With r²SCAN+rVV10 with HSE06 band edges, we obtain for Mg-site Co in Mg2Na14Te9 (P-3) (in the growth that favours it most) a formation energy for E_F in the middle of the band gap of 0.71 eV. Calculations on O-site Cl in orthorhombic perovskite ZrCaO3 (site 4c at 0.46 0.25 0.61, in the growth that favours it most) with r²SCAN with HSE06 band edges (remark: further charges may be stable) yield a formation energy for E_F in the middle of the band gap of 0.38 eV. With r²SCAN with HSE06 band edges, we obtain for S on N's site in Sr3BN3 (P4/mmm) (site 1c at 0.5 0.5 0, in the growth that favours it most) (remark: further charges may be stable) a formation energy for E_F in the middle of the band gap of 0.79 eV. Calculations on interstitial Al in ordered Ga0.5Al0.5N (Pmc21) (in the growth that favours it most) with r²SCAN with HSE06 band edges (remark: further charges may be stable) yield a formation energy for E_F in the middle of the band gap of 6.50 eV. Calculations on O-site Cl in Be2RbP3O10 (C2/c) (site 8f at 0.17 0.07 0.86, in the growth that favours it most) with r²SCAN with HSE06 band edges yield a formation energy for E_F in the middle of the band gap of 2.00 eV. Calculations on Te on Zn's site in Zn4TeSe3 (R3m) (site 3a at 0 0 0.49, in the growth that favours it most) with r²SCAN+rVV10 with HSE06 band edges (remark: further charges may be stable) yield a formation energy for E_F in the middle of the band gap of 2.36 eV. Calculations on O-site N in C6H3Cl2OTl (P21/c) (in equilibrium with the phases into which the crystal would decompose) with r²SCAN+rVV10 with HSE06 band edges yield a formation energy for E_F in the middle of the band gap of 2.44 eV. Calculations on S on O's site in TaOI2 (C2/m) (in equilibrium with the phases into which the crystal would decompose) with r²SCAN+rVV10 with HSE06 band edges yield a formation energy for E_F in the middle of the band gap of 2.22 eV. With r²SCAN with HSE06 band edges, we obtain for a Ca vacancy in Al2CaO4 (P21/m) (in the growth that favours it most) a formation energy for E_F in the middle of the band gap of -0.24 eV. Calculations on Gd on Ag's site in K3Ag3As2 (R-3m) (in the growth that favours it most) with r²SCAN+rVV10 with HSE06 band edges yield a formation energy for E_F in the middle of the band gap of 3.26 eV. Calculations on interstitial Na in antifluorite Na2Se (Fm-3m) (in the growth that favours it most) with r²SCAN+rVV10 with HSE06 band edges yield a formation energy for E_F in the middle of the band gap of -0.70 eV. Calculations on a Zn-on-Mg antisite in ZnHgMg2S4 (I-42m) (in the growth that favours it most) with r²SCAN with HSE06 band edges (remark: further charges may be stable) yield a formation energy for E_F in the middle of the band gap of 0.02 eV.